Calculated properties

Calculations on ordered Mg0.5Zn0.5S in I-42d, No. 122 with r2SCAN meta-GGA yield a shear modulus of 26.7 GPa, a Young's modulus of 70.7 GPa, a Poisson ratio of 0.33, a density of 3.03 g/cm³, a hydrostatic bulk modulus of 68.3 GPa and a universal anisotropy index of 1.1.

Calculations on CuCdO2 in P21/m with r2SCAN+U yield a shear modulus of 26 GPa and a Young's modulus of 69 GPa.